With r²SCAN, we obtain for Al₈MgTi₇ (I4/mmm) a volume of the conventional unit cell (Z = 2) of 522.9 Å³ and a volume per atom of 16.34 Å³.
With revTPSS, we obtain for AlO₄RbSi (I4̄) a volume of the conventional unit cell (Z = 2) of 233.2 Å³.
With GGA-PBE, we obtain for CaO₆SrTa₂ (P4/mmm) a volume of the conventional unit cell of 130.5 Å³ and a number of atoms in the cell of 10.
Calculations on AgAu₄Sn (F4̄3m) with HSE yield a volume of the conventional unit cell (Z = 4) of 476.2 Å³.